r2SCAN predicts that the calcium hafnium tantalum nitride Ca₃Hf₃TaN₈ [R-3m] has an electric field gradient V_zz at Ca of -3.00 ×10²¹ V/m², a Ca quadrupolar asymmetry parameter η_Q of 0.05, a size of the Ca NMR quadrupolar coupling C_Q of 2.96 MHz, a highest ν_NQR(Ca) of 0.634 MHz, an electric field gradient V_zz at Hf of 10.2 ×10²¹ V/m² and a Hf quadrupolar asymmetry parameter η_Q of 0.17.
r2SCAN+U gives the scandium uranium oxide ScUO₄ [P2₁/c] an E above hull of 13 meV per atom and a calculated density of 7.03 g/cm³.
SevenNet-l3i5 (machine-learned potential) gives the hafnium chromium titanium nitride HfCr₂TiN₂ [Pm] a shear modulus (VRH average) of 57.32 GPa, an E_Hill of 155.2 GPa, a Poisson's ratio (Voigt–Reuss–Hill average) of 0.354, an isotropic aggregate V_P of 5.440 km/s, a polycrystalline transverse sound velocity of 2.588 km/s and a θ_D^el of 383.0 K.
PBEsol+SOC predicts that the tungsten chromium platinum carbide WCr₂PtC [P4/mmm] (+1% isotropic strain within the (001) plane) has a mean density of states in a window of roughly ±0.4 eV centred on E_F of 0.923 states/eV per atom, a maximum local spin moment of 1.373 μ_B and a magnitude of the largest atomic orbital magnetic moment of 0.010 μ_B.
r2SCAN predicts that the lanthanum iridium zinc arsenide La₂Ir₃ZnAs₄ [P-4m2] has a calculated density of 10.6 g/cm³.
PBEsol predicts that Au₃Cu₂ intermetallic [P-3m1] has a B_0 of 143 GPa.
r2SCAN gives the lanthanum rhodium gallium arsenide LaRh₂GaAs [P4/nmm] a computed electronic band gap of 0.00 eV.
r2SCAN gives Rh6Zn5Si [Immm] a spectral reflectance R(λ) at 450 nm of 50 %, a spectral reflectance R(λ) at 550 nm of 50 %, a spectral reflectance R(λ) at 633 nm of 49 % and a spectral reflectance R(λ) at 650 nm of 49 %.